When FeSc(AsO4)2 in No. 119 is calculated with r2SCAN+U, the molar heat capacity at constant volume at 50 K is 28 J/(mol K), the molar heat capacity at constant volume at 100 K is 90 J/(mol K), the molar heat capacity at constant volume at 200 K is 174 J/(mol K), the molar heat capacity at constant volume at 298 K is 217 J/(mol K), the molar heat capacity at constant volume at 600 K is 270 J/(mol K) and the molar heat capacity at constant volume at 1000 K is 288 J/(mol K).
We ran r2SCAN on InAl2F9 in No. 150 and found that its molar heat capacity at constant volume at 50 K is 34 J/(mol K), its molar heat capacity at constant volume at 100 K is 96 J/(mol K), its molar heat capacity at constant volume at 200 K is 186 J/(mol K), its molar heat capacity at constant volume at 298 K is 233 J/(mol K), its molar heat capacity at constant volume at 600 K is 280 J/(mol K) and its molar heat capacity at constant volume at 1000 K is 292 J/(mol K).